Calculations on P on Si's site in Na2Ca3Si6O16 in P-1 (site 2i at 0.29 0.92 0.65) with HSE06 yield a transition level above valence band (+1/-1) of 5.06 eV and a transition level below conduction band (+1/-1) of 1.03 eV.
With HSE06, we obtain for As on Si's site next to N on C's site in 4H-SiC in P63mc (remark: shallow levels aren't counted) a highest stable charge of 2 e and a lowest stable charge of 0 e.